First-principles data

When Co6NiTi (No. 123) (P4/mmm ordering, 67% unlike pairs) is calculated with RPA@PBEsol (remark: doubtful: it includes the strain energy of another functional's geometry), the ΔE relative to the Fm-3m configuration is -16.21 meV per atom.